Simulation summary

ordered Hg<sub>0.75</sub>Zn<sub>0.25</sub>S<sub>0.5</sub>Te<sub>0.5</sub> (Pmm2), (001) biaxial strain, ε = +2.4% by r2SCAN -> largest S–ligand distance in the first coordination shell 2.615 Å, strain perpendicular to the (001) plane -3.484 %
ordered Zn<sub>0.5</sub>Cd<sub>0.5</sub>S<sub>0.5</sub>Se<sub>0.5</sub> (Cm), (001) biaxial strain, ε = -1% by r2SCAN -> largest S–ligand distance in the first coordination shell 2.539 Å, strain perpendicular to the (001) plane 1.052 %
GaPOS<sub>3</sub> (P1), uniaxial strain ε = -2.4% along [001] by r2SCAN -> largest S–ligand distance in the first coordination shell 2.284 Å, average lateral strain 0.449 %
S<sub>8</sub>O (cyclooctasulfur oxide) (Pca2<sub>1</sub>), under an applied pressure of 8 GPa by r2SCAN+D3(BJ) -> largest S–ligand distance in the first coordination shell 2.177 Å, ΔV/V -23.91 %
TiSn<sub>3</sub>S<sub>6</sub>Se<sub>2</sub> (C2), (100) biaxial strain, ε = +0.8% by r2SCAN -> largest S–ligand distance in the first coordination shell 2.635 Å, strain perpendicular to the (100) plane -0.763 %
CS<sub>2</sub> (carbon bisulfide) (Pnma), under an applied pressure of 2 GPa by HSE06+D3 -> largest S–ligand distance in the first coordination shell 1.540 Å, ΔV/V -22.69 %
Mo<sub>3</sub>S<sub>3</sub>Se<sub>2</sub>Te (Cm), (001) biaxial strain, ε = -0.75% by r2SCAN+D3(BJ) -> largest S–ligand distance in the first coordination shell 2.411 Å, strain perpendicular to the (001) plane 0.444 %